First-principles data

| formula | functional | remark | result |
|---|---|---|---|
| P-1 In4Sn3O12(100) on R-3c CaCO3(21-34) | r2SCAN+rVV10 with HSE06 band edges | - | E_v(In4Sn3O12) - E_v(CaCO3) 0.36 eV; E_c(In4Sn3O12) - E_c(CaCO3) -3.99 eV |
| tetragonal Bi2O2Te (112)/tetragonal BaMoO4 (101) interface | r2SCAN+rVV10 with HSE06 band edges | - | E_v(Bi2O2Te) - E_v(BaMoO4) 3.24 eV |
| tetragonal AlGaAs2 (100) [zincblende (110)]/tetragonal AlInAs2 (112) [zincblende (110)] interface, lattice match 3 | HSE | not checked against measurements | E_v(AlGaAs2) - E_v(AlInAs2) -0.17 eV; E_c(AlGaAs2) - E_c(AlInAs2) 0.18 eV |
| chalcopyrite MgGeAs2 (100)/cubic AlP (110) interface | r2SCAN+rVV10 with HSE06 band edges | - | E_v(MgGeAs2) - E_v(AlP) 0.544 eV; E_c(MgGeAs2) - E_c(AlP) -0.209 eV |
| Fm-3m Mg2Sn(111) on P3221 SiO2(01-11), fit 4 | r2SCAN+rVV10 with HSE06 band edges | - | E_v(Mg2Sn) - E_v(SiO2) 5.30 eV; E_c(Mg2Sn) - E_c(SiO2) -2.53 eV |
| cubic AlAs (111)A/trigonal AgScSe2 (0001) interface | r2SCAN+rVV10 with HSE06 band edges | - | E_v(AlAs) - E_v(AgScSe2) 0.29 eV; E_c(AlAs) - E_c(AgScSe2) 0.92 eV |
| c-BN (110)/cubic LaAlO3 (110) interface | r2SCAN+rVV10 with HSE06 band edges | - | E_v(BN) - E_v(LaAlO3) 1.62 eV; E_c(BN) - E_c(LaAlO3) 2.54 eV |
| I-42d AgAlS2(101) on Fm-3m CaF2(111) | r2SCAN+rVV10 with HSE06 band edges | - | E_v(AgAlS2) - E_v(CaF2) 4.44 eV; E_c(AgAlS2) - E_c(CaF2) -1.86 eV |
| I4/mcm BaTe2(101) on P4/nmm Ba2OTe(001) | r2SCAN+rVV10 with HSE06 band edges | - | E_v(BaTe2) - E_v(Ba2OTe) 0.905 eV; E_c(BaTe2) - E_c(Ba2OTe) -0.431 eV |
| cubic BaF2 (110)/cuprite Cu2O (110) interface, lattice match 2 | r2SCAN+rVV10 with HSE06 band edges | - | E_v(BaF2) - E_v(Cu2O) -4.26 eV; E_c(BaF2) - E_c(Cu2O) 2.63 eV |
| tetragonal Ga2AsP (100) [zincblende (110)]/cubic InSb (110) interface | r2SCAN+rVV10 with HSE06 band edges | - | E_v(Ga2AsP) - E_v(InSb) -0.499 eV; E_c(Ga2AsP) - E_c(InSb) 1.17 eV |
| R-3m Ca2PI(0001) on P-3m1 Ge2Sb2Te5(0001) | r2SCAN+rVV10 with HSE06 band edges | - | E_v(Ca2PI) - E_v(Ge2Sb2Te5) -0.81 eV; E_c(Ca2PI) - E_c(Ge2Sb2Te5) 1.18 eV |
| orthorhombic SrBi2Ta2O9 (100)/spinel Co3O4 (100) interface | r2SCAN+rVV10 with HSE06 band edges | - | E_v(SrBi2Ta2O9) - E_v(Co3O4) -0.68 eV; E_c(SrBi2Ta2O9) - E_c(Co3O4) -0.15 eV |
| pyrochlore La2Zr2O7 (110)/chalcopyrite AgInTe2 (110) interface | r2SCAN+rVV10 with HSE06 band edges | - | E_v(La2Zr2O7) - E_v(AgInTe2) -2.51 eV; E_c(La2Zr2O7) - E_c(AgInTe2) 2.24 eV |
| cubic ZrO2 (110)/trigonal Te (10-10) interface | r2SCAN+rVV10 with HSE06 band edges | - | E_v(ZrO2) - E_v(Te) -2.46 eV; E_c(ZrO2) - E_c(Te) 2.12 eV |
| cubic PbTe (111)/hexagonal MoSe2 (0001) interface | r2SCAN+rVV10 with HSE06 band edges | - | E_v(PbTe) - E_v(MoSe2) 0.81 eV |